{"compound": "K2Si2O5", "space_group": "Cc, #9", "system": "hydrogen interstitial defect", "method": "r2SCAN with HSE06 band edges", "zero phonon line (hole capture at charge 0) [eV]": 4.05, "relaxation energy (hole capture at charge 0) [eV]": 3.66, "mean phonon energy (hole capture at charge 0) [meV]": 127, "classical barrier to nonradiative capture (hole capture at charge 0) [eV]": 0.01}
{"compound": "C14H16N2O4", "space_group": "Pc, #7", "method": "r2SCAN+rVV10 shifted to the HSE06 gap", "refractive index at 589 nm (perpendicular to the bc plane)": 1.52, "refractive index at 589 nm (along b)": 1.80, "refractive index at 589 nm (along c)": 1.84}
{"compound": "In2AlCo4Ge", "space_group": "Pmmm, #47", "system": "under biaxial strain of +4.5% in the (001) plane, other dimensions fixed", "method": "PBEsol", "density of states within about 0.2 eV of the Fermi level [states/eV per atom]": 0.544, "spin polarisation near the Fermi level [%]": 20.15, "largest spin moment on one atom [μB]": 0.732, "energy relative to the unstrained cell [meV/atom]": 55.83, "mean in-plane stress, positive in tension [GPa]": 13.32}
{"compound": "CsSbAsS4", "space_group": "P-1, #2", "method": "r2SCAN+rVV10", "shear modulus [GPa]": 12, "Young's modulus [GPa]": 30}
{"compound": "Al3Fe5Mn", "space_group": "Fmm2, #42", "method": "PBEsol", "remark": "doubtful", "formation energy [eV/atom]": -0.2}
{"compound": "vacancy-ordered double perovskite PtCs2Cl6", "method": "r2SCAN+rVV10", "rms displacement along one axis at 298 K (Cs) [Å]": 0.147, "rms displacement along one axis at 298 K (Pt) [Å]": 0.118, "rms displacement along one axis at 298 K (Cl) [Å]": 0.146}
{"compound": "ordered Mg0.5Zn0.5Sc", "space_group": "Fm-3m, #225", "system": "(110) face, thickness t = 9.7 Å", "method": "BEEF-vdW", "work function [eV]": 4.0}
{"compound": "Hf3S5Se", "space_group": "R3, #146", "method": "optB88-vdW", "lowest optical phonon at the zone centre (negative if imaginary) [cm⁻¹]": 56.28}
{"compound": "Pb2Ca6NF", "space_group": "Fm-3m, #225", "method": "r2SCAN", "nearest neighbours (Ca–N) [Å]": 2.36, "nearest neighbours (Ca–F) [Å]": 2.55, "nearest neighbours (Ca–Pb) [Å]": 3.48}
{"compound": "MnCr2V3P6O24", "space_group": "P1, #1", "method": "r2SCAN+U", "energy above hull [meV/atom]": 72, "density [g/cm³]": 3.45}
{"compound": "PtY2Si", "space_group": "P21/m, #11", "method": "r2SCAN", "theoretical band gap [eV]": 0.0}
{"compound": "Hg2Ge2AsP3", "space_group": "C2", "system": "interstitial Br", "method": "a hydrogen-like model (on r2SCAN's band mass)", "remark": "a hydrogen-like estimate", "defect's donor level, below the conduction-band bottom [eV]": 0.00, "defect's deepest level, from the nearer band edge [eV]": 0.00}